Computed values

CoNi4Cu3 (P2/m, #10), +1% biaxial strain parallel to (001) / HISS (remark: doubtful: the run may have ended in a false, metastable or unconverged electronic or spin state) / density of states within about 0.2 eV of the Fermi level 0.248 states/eV per atom / spin polarisation near the Fermi level -17.22 % / largest spin moment on one atom 2.315 μB / energy relative to the unstrained cell 1.922 meV/atom
Y2InP (R-3m, #166) / HISS / density of states within about 0.2 eV of the Fermi level 0.344 states/eV per atom / mean Fermi velocity 6.842 10⁵ m/s
BaSr3Pd (I4mm) / LDA (VWN) / density of states within about 0.2 eV of the Fermi level 0.721 states/eV per atom
Nb4N2PAs (P-6m2, #187) / DFT (r2SCAN) / density of states within about 0.2 eV of the Fermi level 0.468 states/eV per atom
Ba2PtAu (Amm2), at 3 GPa / N12 / density of states within about 0.2 eV of the Fermi level 0.540 states/eV per atom / mean Fermi velocity 5.309 10⁵ m/s
Mg5Zr3 (I4/mmm, #139), -4.5% biaxial strain parallel to (001) / WC / density of states within about 0.2 eV of the Fermi level 0.867 states/eV per atom
YPtSn (P6_3mc, #186) / DFT (r2SCAN) / density of states within about 0.2 eV of the Fermi level 0.571 states/eV per atom
Ag5Sn (Cmmm), (010) surface, 6.0 Å film / DFT (PBEsol) / density of states within about 0.2 eV of the Fermi level 0.361 states/eV per atom
PdPtNi6 (P-6m2, #187), NSP calculation / PBEsol+SOC / density of states within about 0.2 eV of the Fermi level 2.882 states/eV per atom / energy relative to the ferromagnetic start 44.03 meV per Ni atom
In2Al2N3Sb (Pm), +3% biaxial strain in the (100) plane / DFT (PBEsol) / density of states within about 0.2 eV of the Fermi level 0.189 states/eV per atom / energy relative to the unstrained cell 16.01 meV/atom / mean in-plane stress, positive in tension 4.932 GPa
Pt5Ag4 (I4/mmm, #139) / r2SCAN+SOC / density of states within about 0.2 eV of the Fermi level 0.619 states/eV per atom
Ti4CSb2N (P-3m1, #164) / DFT (r2SCAN) / density of states within about 0.2 eV of the Fermi level 0.563 states/eV per atom